DFT results

Crystal  Space group  Method  Remark  Magnetic moment [μB/formula unit]
CsLaI3 (cesium lanthanum iodide)  P6_3/mmc  r²SCAN+rVV10  -  0.00
MgMoO4·H2O  P-1  r2SCAN  -  0.00
KCoO2 (potassium cobalt oxide)  I-42d  r²SCAN+U  -  0.00
Ca3Ni2Sn7 intermetallic  Cmmm  PBEsol  -  0.00
RhIrIn2 intermetallic  P4/mmm  r2SCAN  -  0.00
AgMgO2 (silver magnesium oxide)  I4/mcm  r2SCAN  -  0.00
Na2Fe2F13 (sodium iron fluoride)  P-1  r2SCAN  -  0.00
FeAl2O4  I41/amd  r2SCAN  -  0.00
ZrSnSe3 (zirconium tin selenide)  P3m1  r²SCAN+rVV10  -  0.00
CoFe5O8 (cobalt iron oxide)  F-43m  r²SCAN+U  -  13.00
NaMnP (sodium manganese phosphide)  P4/nmm  r2SCAN  -  0.00
CsBaTa3Ru8In2Sn5  P-4m2  r²SCAN+rVV10  the magnetic order is undecided  0.24
rutile GeO2  P4_2/mnm  PBE  -  0.00
Mn2O3 (manganese oxide)  Ia-3  PBEsol  -  8.00
Ag2HgSnSe2S2  C2  r²SCANh  -  0.00
Mo2Co3Cu intermetallic  R-3m  HSEsol  another spin order may be lower  7.00